Computed values

- rhombohedral I₂Rb₃ [R-3m, #166]: r²SCAN+rVV10 mass per unit volume 2.90 g cm⁻³, energy relative to the most stable decomposition products 36 meV per atom, cohesive energy of the solid 2.41 eV atom⁻¹, N(EF) 0.20 per eV per atom